MoSTe/PdSe$_{2}$ vdW heterojunction; r2SCAN+rVV10; interface binding energy 16.4 meV/Å^2; interlayer distance d 3.53 angstrom; interface dipole energy -0.152 eV
antimonene on HfS2; r2SCAN+rVV10 (remark: unreliable, as it has next to no gap); interface binding energy 12.80 meV/Å^2; interlayer distance d 3.55 angstrom; interface dipole energy -0.195 eV
ZrS$_{2}$/InSe vdW heterojunction; r2SCAN+rVV10; interface binding energy 12.8 meV/Å^2; interlayer distance d 3.35 angstrom; interface dipole energy 0.0999 eV
GaGeTe/SnS$_{2}$ vdW heterojunction; r2SCAN+rVV10 (remark: unreliable, as it has next to no gap); interface binding energy 12.4 meV/Å^2; interlayer distance d 3.68 angstrom; interface dipole energy -0.0498 eV
PbBi$_{2}$Te$_{4}$/PtTeS vdW heterojunction; r2SCAN+rVV10; interface binding energy 15.9 meV/Å^2; interlayer distance d 3.23 angstrom; interface dipole energy -0.447 eV
WSeTe/BiTeI vdW heterojunction; r2SCAN+rVV10 (remark: unreliable, as it has next to no gap); interface binding energy 13.46 meV/Å^2; interlayer distance d 3.824 angstrom; interface dipole energy -0.08 eV
PtSSe/arsenene vdW heterojunction; r2SCAN+rVV10; interface binding energy 13.1 meV/Å^2; interlayer distance d 3.58 angstrom; interface dipole energy 0.0529 eV
Ca(OH)2 on SnSe2; r2SCAN+rVV10; interface binding energy 11.7 meV/Å^2; interlayer distance d 2.40 angstrom; interface dipole energy -0.201 eV
TeO2 on MgAl2Se4; r2SCAN+rVV10; interface binding energy 12.98 meV/Å^2; interlayer distance d 3.236 angstrom; interface dipole energy 0.041 eV
SbI$_{3}$/GeBi$_{2}$Te$_{4}$ vdW heterojunction; r2SCAN+rVV10; interface binding energy 11.34 meV/Å^2; interlayer distance d 3.655 angstrom
In2Se3-tet/SbI$_{3}$ vdW heterojunction; r2SCAN+rVV10; interface binding energy 10.5 meV/Å^2; interlayer distance d 3.64 angstrom; interface dipole energy 0.0159 eV
WSeTe/PtSSe vdW heterojunction; r2SCAN+rVV10; interface binding energy 16.1 meV/Å^2; interlayer distance d 3.70 angstrom; interface dipole energy -0.153 eV
MoS2 on MoTeSe; r2SCAN+rVV10; interface binding energy 17.60 meV/Å^2; interlayer distance d 3.422 angstrom; interface dipole energy 0.019 eV
Bi$_{2}$Se$_{3}$/In2Se3-oct vdW heterojunction; r2SCAN+rVV10; interface binding energy 13.58 meV/Å^2; interlayer distance d 3.335 angstrom
MgPSe$_{3}$/MoSeS vdW heterojunction; r2SCAN+rVV10; interface binding energy 14.5 meV/Å^2; interlayer distance d 3.48 angstrom; interface dipole energy -0.0964 eV